Ti3Sr2O8 in C2/m, no. 12 was studied in HSE06, of the electrons alone, at long wavelengths, where its birefringence magnitude equals 0.245 and its n equals 2.002.